DFT results

rhombohedral Lu1 N2 Sc1 [R-3m, No. 166] by HSE06 hybrid DFT => unit cell volume (hexagonal axes) 148.4 Å³, number of atoms in the cell 12, volume per atom 12.37 Å³
Ta2W2O11 [C2/m] by r2SCAN+U => unit cell volume (30 atoms) 415.2 Å³
rhombohedral calcium hexafluorotitanate [R-3, No. 148] by DFT (PBEsol) => unit-cell volume (hexagonal axes, 24 atoms) 411.1 Å³
cubic gallium nitride by DFT (PBE) => volume of the conventional unit cell (Z = 4) 94.14 Å³, volume per atom 11.77 Å³
Pt5Si [P-62m] by DFT (PBEsol) => unit cell volume 88.00 Å³, number of atoms in the cell 6
rhombohedral Mn1 S8 Zr3 [R-3m, No. 166] by r2SCAN+rVV10 => unit cell volume (hexagonal axes, 36 atoms) 801.4 Å³
cubic Ir1 Mn1 Sn1 Ti1 [F-43m, No. 216] by r2SCAN+rVV10 => cell volume V (Z = 4) 235.6 Å³, volume per atom 14.73 Å³
tetragonal Cu2 Ge1 Se4 [I-42m, No. 121] by r2SCAN meta-GGA => volume of the conventional unit cell (14 atoms) 316.0 Å³
Nb8Cu2AlIn [P422] by DFT (PBEsol) => unit cell volume (12 atoms) 202.4 Å³
rhombohedral Al2 As4 In3 N1 [R3m, No. 160] by DFT (PBEsol) => volume of the conventional unit cell (hexagonal axes) 700.2 Å³, number of formula units Z 3
Ag4AlGa [P321] by HSE06 hybrid DFT => unit cell volume 304.2 Å³, number of formula units Z 3
Tl3Y3UTe8 [R-3m] by r2SCAN+rVV10 => unit cell volume (hexagonal axes) 1625 Å³, number of formula units Z 3
cubic Cs1 F6 Pd1 Tl1 [F-43m, No. 216] by r2SCAN+rVV10 => volume of the conventional unit cell 648.7 Å³, number of formula units Z 4
cubic Cd2 Mg3 Ni2 Zr5 [F-43m, No. 216] by r2SCAN meta-GGA => volume of the unit cell 1954 Å³, number of formula units Z 8
VCr [Fd-3m] by r2SCAN meta-GGA => unit-cell volume (16 atoms) 194.2 Å³, volume per atom 12.14 Å³
GeHf2N4 [Pm] by DFT (PBEsol) => unit cell volume (Z = 2) 205.5 Å³
trigonal Ag1 F6 Fr1 Sn1 [P312, No. 149] by HSE06 hybrid DFT => volume of the unit cell (9 atoms) 208.1 Å³, volume per atom 23.12 Å³
rhombohedral B4 N3 P1 [R-3m, No. 166] by r2SCAN+D3(BJ) => conventional cell volume (hexagonal axes) 532.1 Å³, number of atoms in the cell 48
rock-salt zirconium nitride [Fm-3m, No. 225] by DFT (PBEsol) => cell volume 94.32 Å³, number of atoms in the cell 8, volume per atom 11.79 Å³
BaCaAg2Te2F2 [P4mm] by r2SCAN meta-GGA => unit cell volume 184.1 Å³, number of formula units Z 1
orthorhombic F4 N2 O2 Zn1 [Pmmn, No. 59] by r2SCAN+rVV10 => unit cell volume (Z = 2) 208.8 Å³, volume per atom 11.60 Å³
tetragonal F1 Li1 Na2 Te1 [P4/mmm, No. 123] by r2SCAN meta-GGA => conventional cell volume (Z = 1) 92.84 Å³
monoclinic Br6 Cs2 Ga1 Np1 [C2/m, No. 12] by r2SCAN+U => volume of the conventional unit cell 803.8 Å³, number of formula units Z 2
delafossite silver gallium oxide [R-3m, No. 166] by RPBE => cell volume V (hexagonal axes, Z = 3) 154.8 Å³